Calculated properties

crystal  symmetry  functional  cell volume [Å³]  number of atoms in the cell  volume per atom [Å³]
Y$_{2}$CoGa$_{8}$  P4/mmm  MACE-MPA-0 (machine-learned potential)  201.2  11  18.29